DFT results

formula & space group & functional & result \\
\hline
GaAl3 & C2/m & PBEsol & unit cell volume 131.2 Å³; number of formula units Z 2 \\
HfGeO4 & I4_1/a & PBE+D3 & unit-cell volume (24 atoms) 251.5 Å³ \\
MnCl3 & R-3 & rev-vdW-DF2 & unit cell volume (hexagonal axes, Z = 6) 538.0 Å³; volume per atom 22.42 Å³ \\
Ga3Ir2Ti3 & P-62m & PBEsol & unit cell volume 123.7 Å³; number of formula units Z 1 \\
Y4LaP5 & R-3m & SevenNet-0 (machine-learned potential) & volume of the unit cell (hexagonal axes) 712.9 Å³; number of formula units Z 3 \\
NbGeSb & P4/nmm & PBEsol & unit-cell volume (Z = 2) 112.1 Å³ \\
GeSiO4 & F-43m & revPBE & unit cell volume (24 atoms) 477.0 Å³ \\
K4Au2PBi & Amm2 & r2SCAN & volume of the conventional unit cell (16 atoms) 514.6 Å³ \\
Pd2NbMg & P4/mmm & r2SCAN & conventional cell volume 63.32 Å³; number of formula units Z 1 \\
Sr2AuScO4 & Imma & r2SCAN & cell volume 535.4 Å³; number of formula units Z 4; volume per atom 16.73 Å³ \\
ordered Sn0.5Ge0.5Se & Pmc2_1 & rev-vdW-DF2 & unit-cell volume (8 atoms) 202.5 Å³; volume per atom 25.32 Å³ \\
PbKHS2 & R3m & r²SCAN+rVV10 & volume of the conventional unit cell (hexagonal axes, Z = 3) 361.2 Å³; volume per atom 24.08 Å³ \\
V3Al & Pm-3n & PBEsol & conventional cell volume 108.1 Å³; number of formula units Z 2 \\
Al4W3VNb4 & P2/m & N12 & unit cell volume (12 atoms) 193.1 Å³ \\
LaSbTe & P4/nmm & PBE & volume of the unit cell 191.9 Å³; number of formula units Z 2; volume per atom 31.99 Å³ \\
SnAlBaH & P3m1 & r2SCAN & cell volume V (Z = 1) 97.98 Å³ \\